First-principles data

crystal	space group	system	theory	frequency at 50% cumulative lattice thermal conductivity for 100 nm grains [cm^-1]	frequency at 90% cumulative lattice thermal conductivity for 100 nm grains [cm^-1]
AgMg$_{2}$WO$_{6}$	P1	temp. 300 K	r2SCAN	67	210
Ni$_{3}$(BO$_{3}$)$_{2}$	Pnnm	temp. 300 K	r2SCAN+U	107	240
HgGa$_{4}$As$_{4}$S	R3m	temp. 300 K	r2SCAN	81	152
sulvanite Cu$_{3}$NbTe$_{4}$	-	temp. 600 K	r2SCAN+rVV10	40	74